1. Mn$_{2}$Hg$_{2}$S$_{3}$Te (Pm, #6): MACE-MPA-0 (machine-learned potential) enthalpy of formation -0.20 eV per atom
2. CrZn$_{2}$N$_{3}$ (Cmc2$_{1}$, #36): r²SCAN enthalpy of formation -0.29 eV per atom
3. TiAgLiK$_{2}$S$_{4}$ (P1, #1): PBEsol enthalpy of formation -1.08 eV per atom
4. GaZnScY (F-43m, #216): r²SCAN enthalpy of formation -0.53 eV per atom
5. Sc$_{2}$ZnGeO$_{6}$ (R3, #146): r²SCAN enthalpy of formation -2.76 eV per atom
6. ZnCd$_{4}$SeTe$_{4}$ (I-4m2, #119): HSE06 enthalpy of formation -0.62 eV per atom
7. CsCl-type TmCd (Pm-3m): vdW-DF2 enthalpy of formation -0.24 eV per atom
8. NiPd2Zn (I4/mmm): r²SCAN enthalpy of formation -0.28 eV per atom
9. S (P3221): optB86b-vdW enthalpy of formation 0.02 eV per atom; vs measured: S (monoclinic β, P21/c): formation enthalpy = 0.3 kJ/mol (relative to rhombic sulfur)
10. AgLaSrS$_{3}$ (C2/m, #12): r2SCAN+rVV10 enthalpy of formation -1.89 eV per atom
11. Fe9Al2Ga (P-3m1): r²SCAN enthalpy of formation -0.16 eV per atom
12. BeGeSb$_{2}$ (I-42d, #122): r²SCAN enthalpy of formation 0.00 eV per atom
13. CuPt-ordered Ga$_{2}$AsP (R3m, #160): r²SCAN enthalpy of formation -0.48 eV per atom
14. Ag$_{2}$BeGeSe$_{4}$ (I-42m, #121): PBEsol enthalpy of formation -0.26 eV per atom
15. ordered PbSnTe0.5S0.5Se (Pm): mBEEF (remark: doubtful: it includes the strain energy of another functional's geometry) enthalpy of formation -0.39 eV per atom
16. 2H-silicon carbide: r2SCAN+rVV10 enthalpy of formation -0.32 eV per atom; vs measured: SiC (β, cubic, F-43m): formation enthalpy = -65.3 kJ/mol, or -0.338 eV/atom (298 K)